First-principles data

Compound; Symmetry; Method; Result
TlBiCl₆; No. 166; hybrid DFT (HSE06); unit-cell volume (hexagonal axes, Z = 3) 838.2 Å³
Zn₂SnGeAs₄; No. 82; hybrid DFT (HSE06); "unit-cell volume 385.9 Å³; number of formula units Z 2"
YScNb₂O₈; No. 3; DFT (PBE); unit-cell volume (12 atoms) 149.2 Å³
CsHgSb; No. 187; HSEsol; unit-cell volume (Z = 1) 117.4 Å³
ThSn; No. 221; PET-OMat-S (machine-learned potential); "unit-cell volume 58.37 Å³; number of atoms in the cell 2"
TiVMoPt; No. 216; DFT-LDA; "unit-cell volume 227.2 Å³; number of atoms in the cell 16"
CaIn₂SnBi₂; No. 26; DFT (r2SCAN); "unit-cell volume 369.3 Å³; number of atoms in the cell 12"
ScZr₂Zn; No. 71; DFT (r2SCAN); "unit-cell volume 170.1 Å³; number of atoms in the cell 8"
Ge₂N₂O; No. 36; DFT (PBEsol); unit-cell volume (Z = 4) 274.8 Å³
Hf2Zr2NbC3N2; Imm2; DFT (r2SCAN); "unit-cell volume 241.5 Å³; number of atoms in the cell 20"
Y₂Zr₃Ta₂C₆; No. 166; DFT (r2SCAN); "unit-cell volume (hexagonal axes, Z = 3) 551.9 Å³; volume per atom 14.15 Å³"
CsNbN₂; No. 122; r²SCAN+rVV10; unit-cell volume (16 atoms) 333.6 Å³
TiO2; R-3; HSE06+D3; "unit-cell volume (hexagonal axes) 648.5 Å³; number of formula units Z 18"
Pb₃HfZr₂O₉; No. 156; DFT (PBEsol); unit-cell volume (Z = 1) 215.7 Å³
Na₃HgF₆; No. 146; DFT (r2SCAN); "unit-cell volume (hexagonal axes, Z = 3) 427.9 Å³; volume per atom 14.26 Å³"
FePt₃; No. 123; DFT (PBEsol); "unit-cell volume (Z = 1) 57.44 Å³; volume per atom 14.36 Å³"
Ga2Al5As4Sb3; R3m; MACE-MPA-0 (machine-learned potential); "unit-cell volume (hexagonal axes) 1091 Å³; number of atoms in the cell 42"
NaCeS₂; No. 166; DFT-LDA; "unit-cell volume (hexagonal axes, Z = 3) 271.5 Å³; volume per atom 22.63 Å³"
Cs₂PtC₂; No. 164; PET-MAD-S 1.6 (machine-learned potential); unit-cell volume (Z = 1) 144.9 Å³
AgCdGaTe3; C2221; r²SCAN+rVV10; unit-cell volume (24 atoms) 757.2 Å³
Sc₄TaFe₁₉P₁₂; No. 6; DFT (r2SCAN); unit-cell volume (36 atoms) 447.8 Å³
Ba₂InO₃Cl; No. 129; DFT (r2SCAN); "unit-cell volume 270.6 Å³; number of formula units Z 2; volume per atom 19.33 Å³"
Na₂LiMnH₆; No. 225; DFT (r2SCAN); "unit-cell volume 371.2 Å³; number of atoms in the cell 40"
NaCa₂GdTe₄; No. 139; DFT (r2SCAN); "unit-cell volume 513.3 Å³; number of atoms in the cell 16"